Simulation summary

Crystal, Symmetry, Functional, Remark, Result
tetragonal Pt5NiCu4, P4/mmm, PBEsol, -, cell volume (10 atoms) 131.8 Å³
monoclinic Zr4CB3, P2/m, MACE-MPA-0 (machine-learned potential), -, unit-cell volume (8 atoms) 112.4 Å³; volume per atom 14.05 Å³
monoclinic Ag2SbPS4, Cm, r2SCAN, -, unit cell volume 744.3 Å³; number of atoms in the cell 32
tetragonal Co3Pt2Si10, I4/mmm, r2SCAN, -, conventional cell volume 411.9 Å³; number of atoms in the cell 30
C2Se2Cl4, C2/m, r2SCAN+D4, -, unit cell volume (Z = 2) 440.0 Å³
tetragonal MnRuZn2, I4/mmm, r2SCAN, -, unit cell volume 109.3 Å³; number of atoms in the cell 8
Rb2ThAu2Te4, C2/m, MS0, doubtful: it relaxed to a cell whose proportions differ from the given one's by over 8%, unit cell volume 663.1 Å³; number of atoms in the cell 18; volume per atom 36.84 Å³
WCr, P4/nmm, SevenNet-0 (machine-learned potential), -, conventional cell volume (Z = 2) 55.91 Å³; volume per atom 13.98 Å³
tetragonal SrBiCl, P4/nmm, r2SCAN+rVV10, -, volume of the conventional unit cell 180.5 Å³; number of atoms in the cell 6
rhombohedral MgCd3S2Se2, R-3m, SOGGA, -, "cell volume (hexagonal axes, 24 atoms) 486.0 Å³; volume per atom 20.25 Å³"
monoclinic CuHg3AlO5, Pc, r2SCAN+rVV10, -, volume of the conventional unit cell (40 atoms) 534.0 Å³
cubic Mg2Sc6O, Fm-3m, MACE-MPA-0 (machine-learned potential), -, cell volume (Z = 4) 760.0 Å³